DFT results

Calculations on Cu3Ni2 (space group No. 71) with PBEsol+DMFT yield an electronic heat capacity coefficient γ of 14.555 mJ/(mol K²).

With PBEsol+DMFT, we obtain for the (110) NiTaTi2 surface (space group No. 123) (4.2 Å thick film) an electronic heat capacity coefficient γ of 15.292 mJ/(mol K²).